Simulation summary

PBEsol predicts that As₂Ba₃OZn (P4/mmm, tetragonal) has a mean electron effective mass of 0.40 electron masses.

r2SCAN gives FrPaB2O6 (Pmn21) a mean electron effective mass of 37.00 electron masses.

mBEEF predicts that F (elemental fluorine) (I-43m, cubic) has a mean electron effective mass of 1.94 electron masses.

r2SCAN gives AgPt(SO4)2 (C2/m) a mean electron effective mass of 3.50 electron masses.

r2SCAN+U gives LiO₈Sb₂W (Cmmm, orthorhombic) a mean electron effective mass of 0.42 electron masses.

r2SCAN+rVV10 gives AuAlTe₂ (gold aluminum telluride) (Pccm, orthorhombic) a mean electron effective mass of 0.34 electron masses.

PBEsol gives GaAlSb₂ (gallium aluminum antimonide) (Pmm2, orthorhombic) (remark: doubtful) a mean electron effective mass of 0.04 electron masses.

r2SCAN gives Hf₃S₅Se (R3, rhombohedral) a mean electron effective mass of 0.60 electron masses.